- PdPtAu$_{2}$ (R3m, No. 160): r²SCAN plasma energy 6.24 eV, root mean square (RMS) electron velocity on the Fermi surface 6.83 ×10⁵ m/s, ρ$_{0}$ × λ 9.21 ×10⁻¹⁶ Ω m², minimum plasma frequency 5.32 eV, Drude plasma energy (maximum over directions) 6.65 eV, ρλ product along the best axis 7.61 ×10⁻¹⁶ Ω m²
- In3Ga4As7 (P1), neutral Ga vacancy (site 4 of 4), 28-atom cell, from the pure elements: GGA-PBEsol formation energy E$_{f}$ 3.11 eV
- Sc$_{2}$Hf$_{5}$NbN$_{8}$ (I4/mmm, No. 139): r²SCAN volumetric mass density 10.81 g/cm³, atomization energy per atom 7.20 eV per atom, density of states at the Fermi level 0.301 per eV per atom
- santarosaite (copper metaborate): r²SCAN G 114 GPa, tensile modulus 284 GPa
- Ta$_{2.25}$Nb$_{0.75}$Sn (Pm$\bar{3}$n, No. 223), configurationally random alloy: r²SCAN E$_{f}$ -0.12 eV per atom
- Co$_{6}$NiPt$_{12}$ (R$\bar{3}$, No. 148): r2SCAN with spin–orbit coupling orbital contribution to the Ni magnetic moment with spins oriented along the a axis 0.010 μ_B
- CoNiAlSi$_{2}$ (P2/c, No. 13), m/n superlattice, m = 2, n = 2: SevenNet-l3i5 (machine-learned potential) mean atomic volume 12.7 Å^3/atom
- CsYbBr$_{3}$ (Pm$\bar{3}$m, No. 221): HSE (remark: doubtful: two programs disagree under PBEsol) mean atomic volume 36.9 Å^3/atom
- La$_{6}$Co$_{13}$Bi (I4/mcm, No. 140): r²SCAN net spin moment μ$_{S}$ from a spin-orbit calculation 20.27 μB per formula unit
- Zn$_{3}$Y (Pm$\bar{3}$m, No. 221): WC lowest q = 0 optical phonon frequency ν$_{opt}$ (minus sign if imaginary) -74.39 cm-1
- HfTi$_{2}$Fe$_{4}$As$_{4}$ (Pm, No. 6): r²SCAN NN Fe–As separation 2.41 angstrom, NN Ti–As separation 2.53 angstrom, NN Hf–As separation 2.69 angstrom
- Os–Ga$_{2}$AsSb(110) interface: r2SCAN with HSE06 band edges (remark: this method failed a lab check: a barrier's change between two contacts on one III–V crystal; this method failed a lab check: a barrier's change between two nitrides or other such compounds on Si or Ge) φ$_{Bn}$ 0.15 eV, φ$_{Bp}$ 0.26 eV
- Al$_{2}$SeS$_{2}$ (I4$_{1}$md, No. 109): r2SCAN+rVV10 calculated bandgap 3.29 eV
- PdZn–α-Ga$_{2}$O$_{3}$(0001) interface: r²SCAN γ$_{int}$ 1.55 J m-2
- Mn2BiTe (P-6m2): r2SCAN with spin–orbit coupling orbital moment per Mn atom (M ∥ c) 0.050 μ_B
- Ca$_{2}$MnPt$_{3}$ (R$\bar{3}$m, No. 166): r²SCAN electronic DOS at the Fermi energy 0.42 per eV per atom
- Cu$_{3}$Ir$_{4}$Pb$_{2}$ (P$\bar{3}$m1, No. 164): GGA-PBEsol lowest q = 0 optical phonon frequency ν$_{opt}$ (minus sign if imaginary) 41.91 cm-1
- K$_{2}$FeF$_{5}$ (C2/m, No. 12): r2SCAN+U single-axis rms displacement u$_{rms}$ (K, 0 K) 0.061 angstrom, single-axis rms displacement u$_{rms}$ (Fe, 0 K) 0.042 angstrom, single-axis rms displacement u$_{rms}$ (F, 0 K) 0.070 angstrom
- Pd$_{3}$Te (I$\bar{4}$, No. 82): r²SCAN calculated bandgap 0.00 eV [expt.: Pd3Te (phase not stated): band gap = 0 eV (a metal, no gap)]
- SiN$_{1.333}$ glass, magnesium at the silicon position, averaged over sites: HSE (remark: this method missed its lab check in oxides; a learned potential made the glass; only 1 of 6 sites gave a value) vertical CTL (-2 → -1) vs. VBM 0.48 eV, vertical CTL (-2 → -1) depth from the CBM 4.00 eV
- Ti$_{3}$Ta$_{4}$Nb$_{4}$ (C2/m, No. 12): r²SCAN minimum Nb–Nb interatomic distance 2.76 angstrom, NN Ta–Nb separation 2.79 angstrom, NN Ti–Nb separation 2.83 angstrom, minimum Ti–Ti interatomic distance 2.85 angstrom
- Y$_{4}$N$_{3}$F (Cmmm, No. 65): r²SCAN mean atomic volume 14.7 Å^3/atom
- Ti$_{4}$VC$_{4}$ (I4/m, No. 87): PET-OMat-S (machine-learned potential) (remark: without LO-TO splitting) highest phonon wavenumber at q = 0 (without LO–TO splitting) 718 cm-1
- Bi$_{6}$OsO$_{12}$ (R$\bar{3}$, No. 148): HSE max abs(m) in Os atomic spheres 0.89 μ_B